Hf2Pd2InBi in No. 122; r2SCAN; number of electrons in occupied 5p states per In atom 2.6; centroid of the occupied In 5p PDOS (E_VBM = 0) -2.23 eV; number of electrons in occupied 6s states per Bi atom 1.6; centroid of the occupied Bi 6s PDOS (E_VBM = 0) -11.83 eV; number of electrons in occupied 6p states per Bi atom 3.6; centroid of the occupied Bi 6p PDOS (E_VBM = 0) -3.52 eV
Sc6PdGe2 in P-62m; r2SCAN; number of electrons in occupied 3d states per Sc atom 1.8; centre of gravity of the occupied Sc 3d states with respect to the Fermi energy -1.45 eV; number of electrons in occupied 4d states per Pd atom 9.2; centre of gravity of the occupied Pd 4d states with respect to the Fermi energy -3.82 eV; number of electrons in occupied 4s states per Ge atom 1.5; centre of gravity of the occupied Ge 4s states with respect to the Fermi energy -8.48 eV
Zr3Fe4Sn4 in Pnma; r2SCAN; number of electrons in occupied 5p states per Sn atom 3.1; centre of gravity of the occupied Sn 5p states with respect to the Fermi energy -3.34 eV
Ti4Nb4Zn in No. 139; r2SCAN; number of electrons in occupied 3d states per Ti atom 2.9; centre of gravity of the occupied Ti 3d states with respect to the Fermi energy -1.14 eV; number of electrons in occupied 4d states per Nb atom 4.5; centre of gravity of the occupied Nb 4d states with respect to the Fermi energy -1.58 eV; number of electrons in occupied 3d states per Zn atom 9.9; centre of gravity of the occupied Zn 3d states with respect to the Fermi energy -7.05 eV
CoFeAm2O6 in P21/c; r2SCAN+U; number of electrons in occupied 5f states per Am atom 6.2; centroid of the occupied Am 5f PDOS (E_VBM = 0) -1.01 eV; number of electrons in occupied 2p states per O atom 4.9; centroid of the occupied O 2p PDOS (E_VBM = 0) -4.36 eV
Sr8Co8O23 in Fmm2; r2SCAN+U; number of electrons in occupied 3d states per Co atom 6.8; centre of gravity of the occupied Co 3d states with respect to the Fermi energy -5.07 eV; number of electrons in occupied 2p states per O atom 5.1; centre of gravity of the occupied O 2p states with respect to the Fermi energy -2.55 eV
Sc2HfZr3N6 in No. 12; r2SCAN; number of electrons in occupied 3d states per Sc atom 1.5; centre of gravity of the occupied Sc 3d states with respect to the Fermi energy -4.17 eV; number of electrons in occupied 5d states per Hf atom 2.3; centre of gravity of the occupied Hf 5d states with respect to the Fermi energy -4.71 eV; number of electrons in occupied 4d states per Zr atom 2.4; centre of gravity of the occupied Zr 4d states with respect to the Fermi energy -4.28 eV
Y2MnNi3P4 in No. 115; r2SCAN; number of electrons in occupied 4d states per Y atom 2.3; number of electrons in occupied 3d states per Mn atom 5.8; centre of gravity of the occupied Mn 3d states with respect to the Fermi energy -2.83 eV; number of electrons in occupied 3d states per Ni atom 8.9; centre of gravity of the occupied Ni 3d states with respect to the Fermi energy -2.75 eV; number of electrons in occupied 3p states per P atom 3.8
Ba2Au4ZnIn3 in P-4m2; r2SCAN; number of electrons in occupied 5p states per Ba atom 6.0; centre of gravity of the occupied Ba 5p states with respect to the Fermi energy -13.87 eV; number of electrons in occupied 5d states per Au atom 9.7; centre of gravity of the occupied Au 5d states with respect to the Fermi energy -4.70 eV; number of electrons in occupied 3d states per Zn atom 10; centre of gravity of the occupied Zn 3d states with respect to the Fermi energy -7.43 eV
K2CePaSe4 in No. 10; r2SCAN+rVV10; number of electrons in occupied 3p states per K atom 6.0; centre of gravity of the occupied K 3p states with respect to the Fermi energy -15.37 eV; number of electrons in occupied 5d states per Ce atom 1.8; number of electrons in occupied 4f states per Ce atom 1.3; centre of gravity of the occupied Ce 4f states with respect to the Fermi energy -0.90 eV; number of electrons in occupied 6d states per Pa atom 2.3
Ba2PtRhO6 in No. 12; r2SCAN; number of electrons in occupied 2p states per O atom 5.0; centre of gravity of the occupied O 2p states with respect to the Fermi energy -3.36 eV
CaRh5Sb2 in Immm; r2SCAN; number of electrons in occupied 4d states per Rh atom 8.5; centre of gravity of the occupied Rh 4d states with respect to the Fermi energy -2.30 eV; number of electrons in occupied 5s states per Sb atom 1.5; centre of gravity of the occupied Sb 5s states with respect to the Fermi energy -10.48 eV; number of electrons in occupied 5p states per Sb atom 3.3; centre of gravity of the occupied Sb 5p states with respect to the Fermi energy -4.40 eV
C11H18BNO5 in P21; r2SCAN+rVV10; number of electrons in occupied 2p states per O atom 4.9; centroid of the occupied O 2p PDOS (E_VBM = 0) -3.49 eV; number of electrons in occupied 2p states per N atom 3.6; centroid of the occupied N 2p PDOS (E_VBM = 0) -7.12 eV
Cs2Rb3InCl6 in C2/m; r2SCAN+rVV10; number of electrons in occupied 5p states per Cs atom 6.0; centroid of the occupied Cs 5p PDOS (E_VBM = 0) -7.07 eV; number of electrons in occupied 4p states per Rb atom 6.0; centroid of the occupied Rb 4p PDOS (E_VBM = 0) -9.51 eV; number of electrons in occupied 5s states per In atom 1.9; centroid of the occupied In 5s PDOS (E_VBM = 0) -1.92 eV
Mn2FeSn in No. 44; r2SCAN; number of electrons in occupied 5p states per Sn atom 3.5; centre of gravity of the occupied Sn 5p states with respect to the Fermi energy -3.85 eV
Ra2CoMoO6 in No. 225; r2SCAN+U; number of electrons in occupied 3d states per Co atom 7.2; centroid of the occupied Co 3d PDOS (E_VBM = 0) -2.72 eV; number of electrons in occupied 4d states per Mo atom 3.4; centroid of the occupied Mo 4d PDOS (E_VBM = 0) -4.03 eV; number of electrons in occupied 2p states per O atom 5.1; centroid of the occupied O 2p PDOS (E_VBM = 0) -2.14 eV
Tl4PbI6 in No. 55; r2SCAN+rVV10; number of electrons in occupied 6s states per Tl atom 1.9; centroid of the occupied Tl 6s PDOS (E_VBM = 0) -4.08 eV; number of electrons in occupied 6p states per Tl atom 1.0; number of electrons in occupied 6s states per Pb atom 2.0; centroid of the occupied Pb 6s PDOS (E_VBM = 0) -7.00 eV; number of electrons in occupied 6p states per Pb atom 1.6
Sr2Ca6IrAu in Fm-3m; r2SCAN; number of electrons in occupied 5d states per Ir atom 9.0; centre of gravity of the occupied Ir 5d states with respect to the Fermi energy -2.01 eV; number of electrons in occupied 5d states per Au atom 9.9; centre of gravity of the occupied Au 5d states with respect to the Fermi energy -4.88 eV
HgMn(SeCN)4 in No. 82; r2SCAN; number of electrons in occupied 5d states per Hg atom 10; centroid of the occupied Hg 5d PDOS (E_VBM = 0) -5.96 eV; number of electrons in occupied 3d states per Mn atom 5.2; centroid of the occupied Mn 3d PDOS (E_VBM = 0) -1.78 eV; number of electrons in occupied 2p states per C atom 2.2; centroid of the occupied C 2p PDOS (E_VBM = 0) -4.23 eV
Tl5U2Br12 in No. 12; r2SCAN+U; number of electrons in occupied 6s states per Tl atom 2.0; centre of gravity of the occupied Tl 6s states with respect to the Fermi energy -4.01 eV; number of electrons in occupied 6p states per Tl atom 0.8; number of electrons in occupied 6d states per U atom 2.0; number of electrons in occupied 5f states per U atom 3.0; centre of gravity of the occupied U 5f states with respect to the Fermi energy -1.06 eV
LiPr2OsO6 in No. 14; r2SCAN; number of electrons in occupied 5d states per Pr atom 1.2; centroid of the occupied Pr 5d PDOS (E_VBM = 0) -4.06 eV; number of electrons in occupied 5d states per Os atom 5.3; centroid of the occupied Os 5d PDOS (E_VBM = 0) -4.50 eV; number of electrons in occupied 2p states per O atom 4.9; centroid of the occupied O 2p PDOS (E_VBM = 0) -3.54 eV
trirutile zinc tantalate; r2SCAN; number of electrons in occupied 3d states per Zn atom 9.9; centroid of the occupied Zn 3d PDOS (E_VBM = 0) -4.25 eV; number of electrons in occupied 5d states per Ta atom 2.3; centroid of the occupied Ta 5d PDOS (E_VBM = 0) -4.06 eV; number of electrons in occupied 2p states per O atom 5.0; centroid of the occupied O 2p PDOS (E_VBM = 0) -2.73 eV
C32H26F10N2O4 in No. 2; r2SCAN+rVV10; number of electrons in occupied 2p states per N atom 3.5; centroid of the occupied N 2p PDOS (E_VBM = 0) -5.83 eV; number of electrons in occupied 2p states per F atom 5.2; centroid of the occupied F 2p PDOS (E_VBM = 0) -6.36 eV
C15H12MoN2O6 in No. 2; r2SCAN+rVV10; number of electrons in occupied 2p states per C atom 2.7; centroid of the occupied C 2p PDOS (E_VBM = 0) -5.44 eV; number of electrons in occupied 2p states per O atom 4.5; centroid of the occupied O 2p PDOS (E_VBM = 0) -4.85 eV
La3Cu2Sn4 in C2/m; r2SCAN; number of electrons in occupied 5d states per La atom 2.2; centre of gravity of the occupied La 5d states with respect to the Fermi energy -2.14 eV; number of electrons in occupied 4f states per La atom 0.1; centre of gravity of the occupied La 4f states with respect to the Fermi energy -1.62 eV; number of electrons in occupied 3d states per Cu atom 9.7; centre of gravity of the occupied Cu 3d states with respect to the Fermi energy -3.16 eV
LaY2Mg3Pt3 in No. 38; r2SCAN; number of electrons in occupied 5d states per Pt atom 9.2; centre of gravity of the occupied Pt 5d states with respect to the Fermi energy -3.52 eV
La2TaO4Cl3 in No. 59; r2SCAN; number of electrons in occupied 2p states per O atom 4.8; centroid of the occupied O 2p PDOS (E_VBM = 0) -2.07 eV; number of electrons in occupied 3p states per Cl atom 5.4; centroid of the occupied Cl 3p PDOS (E_VBM = 0) -1.39 eV
Cs2BrClF8 in Immm; r2SCAN; number of electrons in occupied 2p states per F atom 5.5; centroid of the occupied F 2p PDOS (E_VBM = 0) -2.92 eV
VPd15Sn4 in No. 123; r2SCAN; number of electrons in occupied 5p states per Sn atom 2.4; centre of gravity of the occupied Sn 5p states with respect to the Fermi energy -4.40 eV
LaBiCu2O2S2 in No. 99; r2SCAN; number of electrons in occupied 6p states per Bi atom 1.4; centroid of the occupied Bi 6p PDOS (E_VBM = 0) -5.09 eV; number of electrons in occupied 3d states per Cu atom 9.8; centroid of the occupied Cu 3d PDOS (E_VBM = 0) -1.98 eV; number of electrons in occupied 2p states per O atom 4.8; centroid of the occupied O 2p PDOS (E_VBM = 0) -4.00 eV
PaPu6O12 in No. 148; r2SCAN+U; number of electrons in occupied 5f states per Pu atom 5.1; centre of gravity of the occupied Pu 5f states with respect to the Fermi energy -1.17 eV; number of electrons in occupied 2p states per O atom 4.7; centre of gravity of the occupied O 2p states with respect to the Fermi energy -4.36 eV
Mn11Ta4O21 in P-3c1; r2SCAN+U; number of electrons in occupied 3d states per Mn atom 5.2; centroid of the occupied Mn 3d PDOS (E_VBM = 0) -2.63 eV; number of electrons in occupied 5d states per Ta atom 2.4; centroid of the occupied Ta 5d PDOS (E_VBM = 0) -5.28 eV; number of electrons in occupied 2p states per O atom 5.1; centroid of the occupied O 2p PDOS (E_VBM = 0) -3.96 eV